PbY (space group Cmcm) by GGA-PBEsol => lowest zone-center optical phonon frequency (negative if imaginary) 43.42 cm⁻¹